DFT results

Within WC, TaFeCoGa (No. 216) (remark: other calculations of this phase find no net moment) is found to have a net moment per formula unit of 1.00 μB.
BaAu4Zn6 (No. 187) was studied in r2SCAN, where its magnetic moment equals 0.00 μB/formula unit.
Within r2SCAN+U+rVV10, KYVCl6 (No. 163) is found to have a magnetic moment of 3.00 μB/formula unit.
InOCl (R-3m) was studied in HSEsol, where its total spin moment equals 0.00 μB per formula unit.
C14 HfFe2 (P63/mmc) was studied in r2SCAN, where its net magnetic moment equals 3.68 μB per formula unit.
Zr2AsTe2 (R-3m) was studied in r2SCAN, where its total magnetic moment per formula unit equals 0.00 μB.
CeTi4Ru5 (No. 83) was studied in r2SCAN, where its net magnetic moment equals 0.00 μB per formula unit.
KInBr4 (No. 52) was studied in HSE06, where its net magnetic moment equals 0.00 μB/formula unit.
Within r2SCAN, CaCoAs (No. 129) is found to have a total spin moment of 0.00 μB per formula unit.
Within r2SCANh, CuCrF6 (R-3) is found to have a net moment per formula unit of 1.00 μB.
Within PBE+U, BiCrO3 (Pnma) is found to have a magnetic moment of 0.00 μB per formula unit.
Within PBE+U, Sb2FeGaO6 (R3) (remark: another spin order may be lower) is found to have a magnetic moment of 5.0 μB/formula unit.
MnCoGe (No. 194) was studied in WC, where its total spin moment equals 2.79 μB per formula unit.
MnAuAl (No. 107) was studied in r2SCAN, where its magnetic moment equals 3.64 μB per formula unit.
Within r2SCAN, Co2ZnNb2O8 (No. 15) is found to have a total spin moment per formula unit of 0.00 μB.
Fe5GaGe2 (Cmcm) was studied in r2SCAN (remark: the magnetic order is undecided), where its net moment per formula unit equals 7.9 μB.
Th2Ir2Pb (No. 127) was studied in r2SCAN, where its net moment equals 0.00 μB per formula unit.
Within rVV10, TaNbWVS8 (No. 25) (remark: doubtful; another spin order may be lower) is found to have a net moment per formula unit of 1.84 μB.
C1b MnNiSb was studied in LDA, where its magnetic moment equals 4.0 μB per formula unit.
Within r2SCAN, CsAlMo2O8 (P-3) is found to have a total spin moment per formula unit of 0.00 μB.
HfTiVTe6 (No. 156) was studied in optB88-vdW (remark: another spin order may be lower), where its net magnetic moment per formula unit equals 1.23 μB.
Within r2SCAN, Na2Te2O7 (No. 74) is found to have a magnetic moment of 0.00 μB/formula unit.
ZrSc3Co8Al4 (No. 221) was studied in PBEsol (remark: doubtful; another spin order may be lower), where its total spin moment equals 1.25 μB per formula unit.
Within r2SCAN+rVV10, LaN (Pmmn) is found to have a total magnetic moment of 0.00 μB/formula unit.
Y3ZrZn4 (No. 123) was studied in r2SCAN, where its total spin moment per formula unit equals 0.00 μB.
Within r2SCAN, MnInSi (No. 4) is found to have a magnetic moment of 0.00 μB/formula unit.
Within r2SCAN, Ce4Ni3Pt (Pmm2) (remark: the magnetic order is undecided) is found to have a magnetic moment per formula unit of 4.12 μB.
Within PBE, FePtNi2 (No. 164) (remark: another spin order may be lower) is found to have a total magnetic moment per formula unit of 4.33 μB.
YHf2Zn9 (No. 166) was studied in r2SCAN, where its magnetic moment equals 1.79 μB/formula unit.
Within r2SCAN, In4Ga2SbAs5 (Pmm2) is found to have a net moment per formula unit of 0.00 μB.
Na4Li7Cu3SnTe9 (C2221) was studied in HSEsol, where its net moment per formula unit equals 0.00 μB.
Lu2Co7 (R-3m) was studied in r2SCAN, where its magnetic moment equals 10.52 μB per formula unit.